Simulation summary

Calculations on MgZn6S6Se (space group R3m, no. 160) (under 1.5 GPa) with DFT (PBEsol) yield a harmonic mean of the directional hole effective masses of 0.418 m_0.
Calculations on Au2CdI4 (space group P-42m) with DFT (PBEsol) yield a harmonic mean of the directional hole effective masses of 0.377 m_0, a shear modulus (VRH average) of 6.23 GPa, a polycrystalline Young's modulus (Hill) of 16.74 GPa, an elastic constant C11 of 23.91 GPa and an elastic constant C12 of 15.17 GPa.
With r2SCAN meta-GGA, we obtain for MgZn4STe4 (space group I-4m2, no. 119) (uniaxial strain ∥ [110]: +4.5%) a harmonic mean of the directional hole effective masses of 0.298 m_0, a strain energy of 7.484 meV/atom and a σ_uniaxial (tensile > 0) of 2.061 GPa.
With DFT (PBEsol), we obtain for Lu2InGaC2O2 (space group P3m1, no. 156) a harmonic mean of the directional hole effective masses of 0.490 m_0, a shear modulus (VRH average) of 83.33 GPa, a polycrystalline Young's modulus (Hill) of 211.2 GPa, an elastic constant C11 of 288.0 GPa and an elastic constant C12 of 76.49 GPa.
With r2SCAN meta-GGA, we obtain for RbLi2PBr6 (space group R-3, no. 148) a harmonic mean of the directional hole effective masses of 2.912 m_0.
Calculations on La2Te2S (space group R-3m) (-3% biaxial strain in the (0001) plane) with r2SCAN+D3(BJ) yield a harmonic mean of the directional hole effective masses of 0.614 m_0, a strain energy of 13.80 meV/atom and a direction-averaged in-plane stress σ_ip (positive for tension) of -2.140 GPa.
Calculations on Ga2SnI6 (space group R3, no. 146) with rVV10 yield a harmonic mean of the directional hole effective masses of 1.678 m_0, a shear modulus (VRH average) of 6.62 GPa, a polycrystalline Young's modulus (Hill) of 17.13 GPa, an elastic constant C11 of 27.16 GPa, an elastic constant C12 of 9.38 GPa and an elastic constant C13 of 7.77 GPa.
With r2SCAN meta-GGA, we obtain for BaPdO3 (space group P6_322, no. 182) a harmonic mean of the directional hole effective masses of 2.230 m_0.
Calculations on SnSi5N8 (space group F-43m, no. 216) with r2SCAN meta-GGA yield a harmonic mean of the directional hole effective masses of 0.868 m_0, a shear modulus (VRH average) of 195.5 GPa, a polycrystalline Young's modulus (Hill) of 477.9 GPa, an elastic constant C11 of 442.6 GPa and an elastic constant C12 of 208.9 GPa.
Calculations on CdGeTeO6 (space group P312) with SCAN yield a harmonic mean of the directional hole effective masses of 1.164 m_0.
Calculations on Sn2GeS6 (space group R-3, no. 148) with r2SCAN+rVV10 yield a harmonic mean of the directional hole effective masses of 1.464 m_0.
Calculations on B2Al4P3As3 (space group P3m1, no. 156) with DFT (PBEsol) (remark: doubtful: the gap is so narrow that the bands may be inverted) yield a harmonic mean of the directional hole effective masses of 0.330 m_0.